First-principles data

SrCa5Se6 [C2/m] (at 600 K) was studied in r2SCAN+rVV10, where its frequency below which heat is carried in 100 nm grains (50%) equals 79 cm-1 and its frequency below which heat is carried in 100 nm grains (90%) equals 133 cm-1.
Within DFT-r2SCAN, TaTmSr₂O₆ [P2₁/c] (at 600 kelvin) is found to have a frequency below which heat is carried in 100 nm grains (50%) of 67 cm-1 and a frequency below which heat is carried in 100 nm grains (90%) of 310 cm-1.
Zr₇Ca₂O₁₆ [R-3] (at 600 kelvin) was studied in DFT-r2SCAN, where its frequency below which heat is carried in 100 nm grains (50%) equals 88 cm-1 and its frequency below which heat is carried in 100 nm grains (90%) equals 223 cm-1.
Within r2SCAN+rVV10, Li3LaTe3 [R-3] (at 300 K) is found to have a frequency below which heat is carried in 100 nm grains (50%) of 36 cm-1 and a frequency below which heat is carried in 100 nm grains (90%) of 97 cm-1.
Mn₂Tm₂O₇ [Fd-3m] (at 300 kelvin) was studied in r2SCAN+U, where its frequency below which heat is carried in 100 nm grains (50%) equals 86 cm-1 and its frequency below which heat is carried in 100 nm grains (90%) equals 361 cm-1.
Within DFT-r2SCAN, La₂N₂Se [C2/c] (at 600 kelvin) is found to have a frequency below which heat is carried in 100 nm grains (50%) of 63 cm-1 and a frequency below which heat is carried in 100 nm grains (90%) of 253 cm-1.
Ba5TeS4 [C2/m] (at 300 K) was studied in r2SCAN+rVV10, where its frequency below which heat is carried in 100 nm grains (50%) equals 46 cm-1 and its frequency below which heat is carried in 100 nm grains (90%) equals 97 cm-1.
Within r2SCAN+rVV10, ScPSe₂S₂ [P-1] (at 300 kelvin) is found to have a frequency below which heat is carried in 100 nm grains (50%) of 43 cm-1 and a frequency below which heat is carried in 100 nm grains (90%) of 123 cm-1.